r²SCAN+D3(BJ) predicts that a 2D form of Sb₃GaSe₄Te₂ [Cm] (1 layer) has a cleavage energy of 0.32 J/m2.
PBE+D3(BJ) predicts that a sheet of CdGeBr6 [R3] (2 layers) has a cleavage energy of 0.21 J/m2.
rev-vdW-DF2 predicts that a 2D form of NbBiCl [P3m1] (2 layers) has a cleavage energy of 0.30 J/m2.
MACE-MPA-0+D3(BJ) (machine-learned potential) predicts that a 2D form of Mo₃SSe₃Te₂ [Cm] (1 layer) has a cleavage energy of 0.49 J/m2.
PBE+D3(BJ) predicts that a 2D form of WReSe₄ [P1̄] (2 layers) (remark: doubtful: the cells may differ in a second way, such as a distortion that only some of them made, so their differences needn't come from the stated change) has a cleavage energy of 0.50 J/m2.
LDA gives a 2D form of CuSnO₂ [P4mm] (3 layers) a cleavage energy of 0.25 J/m2.
PBE+D3(BJ) gives a 2D form of CdCl₂ [R3̄m] (1 layer) a cleavage energy of 0.19 J/m2.
LDA gives a 2D form of BN [P6̄m2] (2 layers) a cleavage energy of 0.36 J/m2.
PBE+D3(BJ) gives a 2D form of ordered In₀.₅Ga₀.₅Se [C2/m] (1 layer) a cleavage energy of 0.41 J/m2.
PBE+D3(BJ) predicts that a 2D form of HfTaSe₂Te₂ [Pm] (1 layer) has a cleavage energy of 0.56 J/m2.
PBE+D3(BJ) predicts that a 2D form of Sb₂SSeI₂ [Pmc2₁] (1 layer) has a cleavage energy of 0.54 J/m2.
PBE+D3(BJ) gives a 2D form of CaCdBr₄ [P2/m] (1 layer) a cleavage energy of 0.19 J/m2.
vdW-DF-cx gives a 2D form of BAs [P6₃/mmc] (4 layers) (remark: doubtful) a cleavage energy of 0.40 J/m2.
PET-MAD-S 1.6+D3(BJ) (machine-learned potential) gives a 2D form of ZrSSe [C2/m] (2 layers) a cleavage energy of 0.35 J/m2.
PBE+D3(BJ) gives a 2D form of BiSbSeTe₂ [R3m] (3 layers) a cleavage energy of 0.51 J/m2.
r²SCAN+rVV10 gives a 2D form of TiAsCl [P3m1] (2 layers) a cleavage energy of 0.32 J/m2.